Computed values

Q: What does rev-vdW-DF2 give for hexagonal MoN in P6_3/mmc, no. 194?
A: The unit cell volume is 80.06 Å³ and the number of formula units Z is 4.

Task: estimate the r²SCAN result for La2PdAs2 in P63/mmc.
Answer: conventional cell volume 254.2 Å³ and number of formula units Z 2

Q: What does r²SCAN give for hexagonal Hf6Pt2As in P-62m, no. 189?
A: The unit-cell volume (9 atoms) is 176.1 Å³.

Q: What does SCAN+rVV10 give for hexagonal Tl2Ag2SeTe in P-6m2, no. 187?
A: The cell volume is 164.1 Å³, the number of formula units Z is 1 and the volume per atom is 27.35 Å³.

Task: estimate the MACE-MPA-0 (machine-learned potential) result for tetragonal Y2NBi in P4/nmm, no. 129.
Answer: unit cell volume (8 atoms) 186.4 Å³

Task: estimate the PBE+D3 result for C15 NdIr2.
Answer: cell volume V (Z = 8) 442.3 Å³ and volume per atom 18.43 Å³

Q: What does r²SCAN give for tetragonal Nb7Sn in I4/mmm, no. 139?
A: The unit cell volume (16 atoms) is 295.5 Å³.

Task: estimate the HSE result for CaSr2Sb2 in P-3m1.
Answer: conventional cell volume 184.6 Å³ and number of formula units Z 1

Q: What does GGA-PBEsol give for monoclinic Mg4Zn3CdS8 in C2, no. 5?
A: The conventional cell volume is 688.4 Å³ and the number of formula units Z is 2.

Q: What does GFN1-xTB (tight binding) give for monoclinic C2GeSi in C2/m, no. 12?
A: The conventional cell volume is 189.7 Å³, the number of formula units Z is 4 and the volume per atom is 11.86 Å³.

Task: estimate the r²SCAN result for trirutile ZnTa2O6.
Answer: unit cell volume (Z = 2) 207.4 Å³ and volume per atom 11.52 Å³

Task: estimate the r2SCAN+rVV10 result for CsHg2Br5 in P21/m.
Answer: volume of the unit cell (16 atoms) 539.4 Å³